Computed values

When Pr₂Co₂Al [Immm, no. 71] is calculated with RPA on RPBE's orbitals, for PBEsol's lowest face, the E_surf (RPA) is 1.32 J/m^2.

When Ta2Nb4SnC2P3 [P-6m2] is calculated with RPA on RPBE's orbitals, for r2SCAN's lowest face, the E_surf (RPA) is 1.88 J/m^2.